| Formula | Space group | Functional | Result |
|---|---|---|---|
| Sr5MgNb36O96 | C2 | r2SCAN | net moment 0.00 μB/atom |
| Cd2P3I | C2/c | r2SCAN | largest Pockels coefficient 0.00 pm/V; largest n3r 0.00 pm/V; largest n3r over the permittivity along the field 0.00 pm/V |